Calculated properties

crystal & symmetry & theory & result \\
\hline
LaAl$_{2}$B$_{28}$ & #1 & r2SCAN & elastic tensor component C$_{11}$ 457 GPa; elastic tensor component C$_{12}$ 53.7 GPa; elastic tensor component C$_{13}$ 72.6 GPa; elastic tensor component C$_{22}$ 472 GPa; elastic tensor component C$_{23}$ 55.4 GPa; elastic tensor component C$_{33}$ 470 GPa \\
La$_{4}$SiSeS$_{2}$ & #10 & r2SCAN+rVV10 & elastic tensor component C$_{11}$ 126 GPa; elastic tensor component C$_{12}$ 40.4 GPa; elastic tensor component C$_{13}$ 56.4 GPa; elastic tensor component C$_{22}$ 129 GPa; elastic tensor component C$_{23}$ 57.9 GPa; elastic tensor component C$_{33}$ 110 GPa \\
Gd2(C2O4)(HPO3)2·4H2O & P-1 & r2SCAN & elastic tensor component C$_{11}$ 113 GPa; elastic tensor component C$_{12}$ 26.2 GPa; elastic tensor component C$_{13}$ 26.6 GPa; elastic tensor component C$_{22}$ 118 GPa; elastic tensor component C$_{23}$ 30.1 GPa; elastic tensor component C$_{33}$ 67.3 GPa \\
V$_{2}$Ru$_{3}$Zn & #123 & r2SCAN & elastic tensor component C$_{11}$ 395 GPa; elastic tensor component C$_{12}$ 189 GPa; elastic tensor component C$_{13}$ 161 GPa; elastic tensor component C$_{33}$ 355 GPa; elastic tensor component C$_{44}$ 112 GPa; elastic tensor component C$_{66}$ 138 GPa \\
BiMoS & C2/m & r2SCAN+rVV10 & elastic tensor component C$_{44}$ 48.6 GPa; elastic tensor component C$_{55}$ 34.4 GPa; elastic tensor component C$_{66}$ 20.9 GPa; elastic tensor component C$_{15}$ -15.7 GPa; elastic tensor component C$_{25}$ -2.0 GPa; elastic tensor component C$_{35}$ -29.4 GPa \\
CrMnAs & P4/nmm & r2SCAN & elastic tensor component C$_{11}$ 125 GPa; elastic tensor component C$_{12}$ 25.6 GPa; elastic tensor component C$_{13}$ 51.1 GPa; elastic tensor component C$_{33}$ 173 GPa; elastic tensor component C$_{44}$ 37.1 GPa; elastic tensor component C$_{66}$ 26.1 GPa \\
TbAl & Pbcm & r2SCAN & elastic tensor component C$_{11}$ 137 GPa; elastic tensor component C$_{12}$ 39.8 GPa; elastic tensor component C$_{13}$ 26.4 GPa; elastic tensor component C$_{22}$ 138 GPa; elastic tensor component C$_{23}$ 35.2 GPa; elastic tensor component C$_{33}$ 133 GPa \\
Y$_{8}$As$_{4}$PSe$_{3}$ & #166 & r2SCAN & elastic tensor component C$_{11}$ 155 GPa; elastic tensor component C$_{12}$ 41.0 GPa; elastic tensor component C$_{13}$ 55.3 GPa; elastic tensor component C$_{33}$ 138 GPa; elastic tensor component C$_{44}$ 71.4 GPa; elastic tensor component C$_{14}$ -20.6 GPa \\